Formula & Space group & Case & Theory & Average κ$_L$ at room temperature [W m-1 K-1] & κ$_{ph}$(300 K) perpendicular to the c axis [W m-1 K-1] & Lattice thermal conductivity in the c direction at room temperature [W m-1 K-1] & Isotropic average of the lattice thermal conductivity tensor at room temperature in the absence of isotopic disorder [W m-1 K-1] \\
\hline
gallium aluminum nitride GaAlN$_2$ & P3m1 & +3% biaxial strain parallel to (0001) & PET-OMAD-S (machine-learned potential) & 115.8 & 131.4 & 84.79 & 120.9 \\